* GaAl$_{3}$As$_{4}$ (space group I$\bar{4}$2m, no. 121): PBEsol lowest optical phonon at the zone centre (negative if imaginary) 86.40 cm⁻¹, mean lattice thermal conductivity at 300 K 38.81 W/(m K), lattice thermal conductivity across the c axis at 300 K 39.34 W/(m K), lattice thermal conductivity along the c axis at 300 K 37.74 W/(m K), mean lattice thermal conductivity at 300 K with a single isotope of each element 39.16 W/(m K)
* IrMnS$_{4}$ (space group P2$_{1}$/c, no. 14): MACE-MPA-0 (machine-learned potential) lowest optical phonon at the zone centre (negative if imaginary) 124.5 cm⁻¹
* Ga$_{2}$NP (space group Pmn2$_{1}$, no. 31): PET-OMat-S (machine-learned potential) lowest optical phonon at the zone centre (negative if imaginary) 77.84 cm⁻¹
* TaVMoP3 (space group P3m1): PET-OMat-S (machine-learned potential) lowest optical phonon at the zone centre (negative if imaginary) 138.3 cm⁻¹
* Mg$_{3}$PbSe$_{4}$ (space group P$\bar{4}$3m, no. 215): PBEsol lowest optical phonon at the zone centre (negative if imaginary) 45.10 cm⁻¹, mean electronic relative permittivity 5.985, mean lattice thermal conductivity at 300 K 1.603 W/(m K), mean lattice thermal conductivity at 300 K with a single isotope of each element 1.629 W/(m K), long-wavelength refractive index (mean over directions) 2.446, birefringence (extraordinary less ordinary index) 0.000
* B$_{3}$N$_{2}$As (space group I$\bar{4}$m2, no. 119): PBEsol lowest optical phonon at the zone centre (negative if imaginary) 257.1 cm⁻¹, mean lattice thermal conductivity at 300 K 113.7 W/(m K), lattice thermal conductivity across the c axis at 300 K 140.8 W/(m K), mean lattice thermal conductivity at 300 K with a single isotope of each element 118.0 W/(m K)
* zinc-blende GaAs (space group F-43m), +1.2% uniaxial strain along [110]: PBEsol lowest optical phonon at the zone centre (negative if imaginary) 259.7 cm⁻¹
* InBN2 (space group P-4m2): PBEsol lowest optical phonon at the zone centre (negative if imaginary) 242.6 cm⁻¹
* Cd$_{3}$CS (space group Pmmm, no. 47): LDA lowest optical phonon at the zone centre (negative if imaginary) -84.44 cm⁻¹
* WTaCSi (space group P3m1, no. 156): PBEsol lowest optical phonon at the zone centre (negative if imaginary) 134.5 cm⁻¹
* zinc-blende InP, +0.75% biaxial strain in the (001) plane: PBEsol lowest optical phonon at the zone centre (negative if imaginary) 291.5 cm⁻¹, mean lattice thermal conductivity at 300 K 67.88 W/(m K), lattice thermal conductivity across the c axis at 300 K 68.03 W/(m K), lattice thermal conductivity along the c axis at 300 K 67.58 W/(m K), mean lattice thermal conductivity at 300 K with a single isotope of each element 68.61 W/(m K) [expt.: unstrained InP (cubic, F-43m): thermal conductivity 68 W/(m K) (300 K); unstrained InP (zincblende, F-43m): thermal conductivity 68 W/(m K) (298 K), thermal conductivity 0.7 W/(cm K) (300 K)]
* ZrHfN$_{2}$ (space group P$\bar{6}$m2, no. 187): PBEsol lowest optical phonon at the zone centre (negative if imaginary) 155.5 cm⁻¹, resistivity from phonons at 300 K (in the basal plane) 27.54 μΩ cm, electron-phonon coupling constant λ 0.344, electrons' mean free path at 300 K 9.685 nm